First-principles data

| crystal | symmetry | theory | result |
|---|---|---|---|
| SrPtSiN | P4/nmm | r2SCAN | spin polarization of the current (negative for minority spin) 0.0 % |
| C2InNb2Ta | R3m, rhombohedral | r2SCAN | spin polarization of the current (negative for minority spin) 0.0 %; minimum plasma energy ħω_p over all directions 1.35 eV; largest plasma energy ħω_p along any direction 2.20 eV; ρλ 47.5 10⁻¹⁶ Ω m²; minimum ρλ over the transport axes 38.6 10⁻¹⁶ Ω m²; ρ × λ (worst-case axis) 88.0 10⁻¹⁶ Ω m² |